Calculated properties

Calculations on Pm-3m BaMoO3(100) on P212121 KAs(001) with r2SCAN+rVV10 with HSE06 band edges (remark: this method failed a lab check: a barrier's change between two metals on one substrate) yield an electron barrier of 0.15 eV and a hole barrier of 1.19 eV.